{"compound": "CIn2Pb5Zr2", "space_group": "No. 166", "method": "DFT (r2SCAN)", "volumetric mass density [g/cm^3]": 9.68, "decomposition energy ΔEd (compound minus competing phases) [meV per atom]": 57, "crystal binding energy relative to isolated atoms [eV/atom]": 4.07, "total DOS at the Fermi energy [per eV per atom]": 0.44}
{"compound": "MoO3", "space_group": "P-1", "system": "no spin", "method": "r2SCAN+rVV10", "volumetric mass density [g/cm^3]": 4.44, "crystal binding energy relative to isolated atoms [eV/atom]": 5.68, "observed": "MoO3 (Pnma): density = 4.7 g/cm³ (298 K); MoO3 (orthorhombic, Pnma): cohesive energy = 2136 kJ/mol (atomization energy at 0 K)"}
{"compound": "Co3H2Y", "space_group": "No. 166", "method": "DFT (r2SCAN)", "volumetric mass density [g/cm^3]": 6.89, "decomposition energy ΔEd (compound minus competing phases) [meV per atom]": 201, "crystal binding energy relative to isolated atoms [eV/atom]": 4.03, "total DOS at the Fermi energy [per eV per atom]": 0.27}
{"compound": "Hg3O8V2", "space_group": "No. 14", "method": "r2SCAN+rVV10", "volumetric mass density [g/cm^3]": 7.06, "decomposition energy ΔEd (compound minus competing phases) [meV per atom]": 9, "crystal binding energy relative to isolated atoms [eV/atom]": 4.27}
{"compound": "As2CeKNi2", "space_group": "No. 164", "method": "DFT-PBE", "volumetric mass density [g/cm^3]": 5.64, "decomposition energy ΔEd (compound minus competing phases) [meV per atom]": 18, "crystal binding energy relative to isolated atoms [eV/atom]": 4.14, "total DOS at the Fermi energy [per eV per atom]": 0.59}
{"compound": "Si8BSb", "space_group": "I-4", "method": "DFT (r2SCAN)", "volumetric mass density [g/cm^3]": 3.06, "crystal binding energy relative to isolated atoms [eV/atom]": 4.53}
{"compound": "famatinite (Cu3S4Sb)", "method": "DFT-PBE", "volumetric mass density [g/cm^3]": 4.58, "decomposition energy ΔEd (compound minus competing phases) [meV per atom]": -6, "crystal binding energy relative to isolated atoms [eV/atom]": 3.42, "total DOS at the Fermi energy [per eV per atom]": 0.29, "observed": "density = 4.687 g/cm³ (famatinite, 298 K, mineral, pycnometric)"}
{"compound": "F6Fe2Na", "space_group": "No. 102", "method": "r2SCAN+U", "volumetric mass density [g/cm^3]": 3.69, "decomposition energy ΔEd (compound minus competing phases) [meV per atom]": 1}
{"compound": "As2FeRhSr", "space_group": "No. 119", "method": "DFT (r2SCAN)", "volumetric mass density [g/cm^3]": 6.63, "decomposition energy ΔEd (compound minus competing phases) [meV per atom]": 37, "crystal binding energy relative to isolated atoms [eV/atom]": 4.26, "total DOS at the Fermi energy [per eV per atom]": 0.77}
{"compound": "HfNW", "space_group": "No. 156", "method": "DFT-PBEsol", "volumetric mass density [g/cm^3]": 15.55, "mean distance to the closest neighbouring atom [Å]": 2.150, "a-axis lattice constant [Å]": 3.111, "c [Å]": 4.794, "average of the 6 shortest interatomic distances from the N site [Å]": 2.162}
{"compound": "OsBeGe", "space_group": "P3212", "method": "DFT (r2SCAN)", "volumetric mass density [g/cm^3]": 12.34, "decomposition energy ΔEd (compound minus competing phases) [meV per atom]": 29, "crystal binding energy relative to isolated atoms [eV/atom]": 5.41}
{"compound": "Ag2Cl6Hf", "space_group": "No. 163", "method": "r2SCAN+rVV10", "volumetric mass density [g/cm^3]": 4.60, "crystal binding energy relative to isolated atoms [eV/atom]": 3.83}
{"compound": "K2LiVSe4", "space_group": "Fddd", "method": "DFT-PBE", "volumetric mass density [g/cm^3]": 3.13, "crystal binding energy relative to isolated atoms [eV/atom]": 3.47}
{"compound": "half-Heusler IrSnTi", "method": "DFT-PBE", "volumetric mass density [g/cm^3]": 9.97, "crystal binding energy relative to isolated atoms [eV/atom]": 5.82, "total DOS at the Fermi energy [per eV per atom]": 1.83}
{"compound": "3R-TaSe2", "space_group": "R3m", "method": "r2SCAN+rVV10", "volumetric mass density [g/cm^3]": 8.39, "observed": "density = 8.6 g/cm³ (3R)"}
{"compound": "EuAuAl", "space_group": "Pnma", "method": "DFT (r2SCAN)", "volumetric mass density [g/cm^3]": 9.31, "decomposition energy ΔEd (compound minus competing phases) [meV per atom]": -12, "crystal binding energy relative to isolated atoms [eV/atom]": 3.80, "total DOS at the Fermi energy [per eV per atom]": 0.66}
{"compound": "CrGa2Se4", "space_group": "No. 82", "method": "DFT-PBE", "volumetric mass density [g/cm^3]": 4.62, "decomposition energy ΔEd (compound minus competing phases) [meV per atom]": 140, "crystal binding energy relative to isolated atoms [eV/atom]": 3.28, "total DOS at the Fermi energy [per eV per atom]": 0.10}
{"compound": "BSiY", "space_group": "No. 74", "method": "DFT (r2SCAN)", "volumetric mass density [g/cm^3]": 4.71, "crystal binding energy relative to isolated atoms [eV/atom]": 5.58, "total DOS at the Fermi energy [per eV per atom]": 0.164}
{"compound": "Ca5Cu2H14", "space_group": "No. 139", "method": "DFT-PBEsol", "volumetric mass density [g/cm^3]": 2.83, "total DOS at the Fermi energy [per eV per atom]": 0.09}
{"compound": "TlBaSnSbTe5", "space_group": "Cmc21", "method": "r2SCAN+rVV10", "volumetric mass density [g/cm^3]": 6.33, "crystal binding energy relative to isolated atoms [eV/atom]": 3.23, "total DOS at the Fermi energy [per eV per atom]": 0.014}
{"compound": "EuSiZn", "space_group": "No. 194", "method": "DFT (r2SCAN)", "volumetric mass density [g/cm^3]": 6.18, "decomposition energy ΔEd (compound minus competing phases) [meV per atom]": -53, "crystal binding energy relative to isolated atoms [eV/atom]": 3.35, "total DOS at the Fermi energy [per eV per atom]": 0.65}
{"compound": "InTiZr2", "space_group": "No. 123", "method": "DFT-PBE", "volumetric mass density [g/cm^3]": 6.82, "crystal binding energy relative to isolated atoms [eV/atom]": 5.19, "total DOS at the Fermi energy [per eV per atom]": 0.89}
{"compound": "AlNaP8", "space_group": "No. 2", "method": "r2SCAN+rVV10", "volumetric mass density [g/cm^3]": 2.55, "decomposition energy ΔEd (compound minus competing phases) [meV per atom]": 58, "crystal binding energy relative to isolated atoms [eV/atom]": 3.56}
{"compound": "TaNbW2Co3", "space_group": "P6/mmm", "method": "DFT (r2SCAN)", "volumetric mass density [g/cm^3]": 14.04, "decomposition energy ΔEd (compound minus competing phases) [meV per atom]": 93, "crystal binding energy relative to isolated atoms [eV/atom]": 6.36, "total DOS at the Fermi energy [per eV per atom]": 0.62}